Computed values

When mobile electrons in Ag₂Se (P2₁2₁2₁) is calculated with r2SCAN with spin–orbit coupling (remark: The undoped crystal's own electrons and holes change the coefficient by 10 μV/K or more up to 10¹⁹ per cm³ at 300 K, up to 10¹⁹ at 600 K and up to 10²⁰ at 900 K, and the second set's often at heavier doping and lower temperature too. Those values hang on the overlap, and on giving electrons and holes the same relaxation time. r2SCAN can close a real gap. HSE06 gives these bands no gap), the thermoelectric power (TEP) at 600 K with doping of 1e+18 per cubic centimetre is -36 μV K⁻¹, the thermoelectric power (TEP) at 600 K with doping of 1e+19 per cubic centimetre is -45 μV K⁻¹ and the thermoelectric power (TEP) at 600 K with doping of 1e+20 per cubic centimetre is -51 μV K⁻¹.

We ran r2SCAN with HSE06 band edges on Br vacancy in K2(OH)Br (P21/m) (in the growth that favours it most) and found that its formation energy E_f of the defect with charge +1 for a Fermi level at the top of the valence band is -3.60 eV, its formation energy E_f of the defect with charge 0 for a Fermi level at the top of the valence band is 0.35 eV and its formation energy E_f of the defect with charge -1 for a Fermi level at the top of the valence band is 5.56 eV.

We ran r2SCAN shifted to the HSE06 gap on Ba₂CuAmO₆ (I4/mmm) and found that its calculated offset of the absorption onset above the band gap is 0.04 eV, its threshold energy for direct absorption of 10 per micrometer is 2.02 eV, its direct absorption coefficient at 589 nm is 9.7 per μm and its ideal solar cell efficiency for a 0.5 μm thick absorber with direct absorption only is 21.8 %.

When K2B10O14(OH)4·H2O (P-1) is calculated with r2SCAN meta-GGA, the hull distance is 0.0 meV per atom, the cohesive energy E_c is 5.79 eV per atom and the crystallographic density D_x is 2.13 g cm⁻³.

When Ga2Te3 (Cc) is calculated with r2SCAN+rVV10, the crystallographic density D_x is 5.56 g cm⁻³, the energy above the convex hull of competing phases is -4 meV per atom and the cohesive energy E_c is 3.10 eV per atom. Experiment gives Ga2Te3 (F-43m) a cohesive energy of 3.04 eV per atom (heats of formation). Experiment gives Ga2Te3 (zinc blende, F-43m) a density of 5.57 g/cm³.

When YMgAlGe₂ (P3m1) is calculated with r2SCAN meta-GGA, the TCR at 300 K is 0.37 % per K, the electrical resistivity at 77 K is 8.6 μΩ·cm, the resistivity of a 8 nm nanowire along the most favorable of the three axes at 300 K is 120 μΩ·cm, the current-weighted MFP at 300 K is 17 nm, the transport relaxation time τ_tr (Drude model, 300 K) is 27 fs and the carrier thermal conductivity at 300 K according to the Wiedemann–Franz law is 12 W/mK.

We ran r2SCAN+rVV10 on KTl₂BSe₃ (P2₁/m) and found that its average electron effective mass is 0.54 m_0.

We ran r2SCAN meta-GGA on BaPd₂Sn₂ (C2/m) and found that its d_NN(Pd–Sn) is 2.68 angstrom and its d_NN(Ba–Pd) is 3.33 angstrom.

When Ga4P2AsSb (P3m1) (-1.5% biaxial strain in the (0001) plane) is calculated with DFT (PBEsol), the strain energy is 5.646 meV per atom and the avg. in-plane stress (+ = tension) is -2.585 GPa.

We ran r2SCAN meta-GGA on AcCoPH (P4/nmm) and found that its d_NN(Co–P) is 2.25 angstrom and its d_NN(Ac–H) is 2.56 angstrom.

When K₄CoO₄ (P4₂/nmc) (for T = 300 K) is calculated with r2SCAN+U, the a-axis lattice thermal conductivity is 1.5 W/mK, the κ_L along b is 1.5 W/mK and the κ_L along c is 1.5 W/mK.

We ran r2SCAN+rVV10 with HSE06 band edges on Ir(110) on top of AgCuS(010) (remark: this method failed a lab check: a barrier's change between two metals on one substrate) and found that its n-type SBH is 0.72 eV and its p-type SBH is 0.41 eV.

When LiTaIrAl (F-43m) ((001) biaxial strain, ε = +3%) is calculated with r2SCAN meta-GGA, the min. optical phonon freq. at Γ (imag. as negative) is 153.8 1/cm, the one-third of the trace of the high-frequency dielectric tensor is 19.07 and the static refractive index n(0) averaged over directions is 4.367.

When MnV(PO₄)₂(OH)₂ (P-1) is calculated with r2SCAN+U, the electron effective mass m_n* (density of states) is 1.7 m_0, the CB effective density of states at 300 K is 5.3e+19 cm⁻³, the energy offset of the next same-spin conduction band is 0.05 eV, the separation between the spin-up and spin-down conduction band minima is 0.89 eV, the hole effective mass is 3.8 m_0 and the valence band DOS mass is 3.3 m_0.

When mobile electrons in WS₂ (P-6m2) is calculated with HSE06 with spin–orbit coupling, the thermoelectric power (TEP) at 300 K with doping of 1e+18 per cubic centimetre is -569 μV K⁻¹, the thermoelectric power (TEP) at 300 K with doping of 1e+19 per cubic centimetre is -374 μV K⁻¹, the thermoelectric power (TEP) at 300 K with doping of 1e+20 per cubic centimetre is -202 μV K⁻¹ and the thermoelectric power (TEP) at 300 K with doping of 1e+21 per cubic centimetre is -75 μV K⁻¹.

When KCuHfF₇ (Cmcm) is calculated with r2SCAN+U, the electric field gradient V_zz at K is 2.08 ×10²¹ V/m², the η of the EFG at K is 0.51, the magnitude of C_Q(K) is 3.04 MHz, the highest pure quadrupole resonance frequency of potassium is 1.58 MHz, the electric field gradient V_zz at Cu is -22.2 ×10²¹ V/m² and the η of the EFG at Cu is 0.72.

We ran r2SCAN+rVV10 on UOBr3 (P42/mnm) and found that its highest spin moment in any atom-centred sphere is 0.93 Bohr magnetons and its energy difference E_non-AM − E_AM between the most stable non-altermagnetic and altermagnetic orders is -8.3 meV per magnetic atom.

When chalcopyrite AgInTe₂ is calculated with r2SCAN with spin–orbit coupling (remark: The undoped crystal's own electrons and holes change the coefficient by 10 μV/K or more up to 10¹⁸ per cm³ at 600 K and up to 10¹⁹ at 900 K, and the second set's often at heavier doping and lower temperature too. Those values, of which some even have their sign reversed, hang on the gap, and on giving electrons and holes the same relaxation time. r2SCAN usually makes a gap too narrow. HSE06 gives these bands a gap of 0.79 eV), the relaxation-time-normalized electrical conductivity of the undoped crystal parallel to the a axis at 300 K is 0.00030 ×10¹⁸ per Ω m s, the relaxation-time-normalized electrical conductivity of the undoped crystal parallel to the a axis at 600 K is 0.046 ×10¹⁸ per Ω m s, the relaxation-time-normalized electrical conductivity of the undoped crystal parallel to the a axis at 900 K is 0.31 ×10¹⁸ per Ω m s, the intrinsic c-axis conductivity per unit relaxation time (σ_c/τ) at T = 300 K is 0.00033 ×10¹⁸ per Ω m s, the intrinsic c-axis conductivity per unit relaxation time (σ_c/τ) at T = 600 K is 0.049 ×10¹⁸ per Ω m s and the intrinsic c-axis conductivity per unit relaxation time (σ_c/τ) at T = 900 K is 0.32 ×10¹⁸ per Ω m s.

When Au₂AgIn (Pmmn) is calculated with r2SCAN meta-GGA, the electronic DOS at the Fermi energy is 0.28 per eV per atom.

We ran r2SCAN meta-GGA on Ca₂Cu₃AgGa₄ (P-4m2) and found that its interband ε_2 at 0.5 eV is 61, its interband ε_2 at 0.75 eV is 40, its interband ε_2 at 1 eV is 26, its interband ε_2 at 1.25 eV is 19, its interband ε_2 at 1.5 eV is 19 and its interband ε_2 at 2 eV is 12.

We ran r2SCAN+rVV10 on Pb₂ZrTiO₆(100) [perovskite (110)] grown on LaInO₃(100) and found that its shortest interfacial contact distance is 2.01 angstrom.

We ran r2SCAN meta-GGA on a neutral calcium monovacancy (V_Ca) (next to 12 Ca) in Ca₃La₅ (P4/mmm) (32-atom supercell) and found that its N(E) within ~0.4 eV of E_F is 1.455 states/eV per atom.

We ran r2SCAN meta-GGA on Ir₂ZnSn (I4/mmm) and found that its L* value is 74, its color coordinate a* is 4, its b* (CIELAB color) is 6 and its C* is 7.

When ZnCdSe₂ (Cm) is calculated with HSE06 hybrid DFT, the atomic volume is 26 Å3/atom.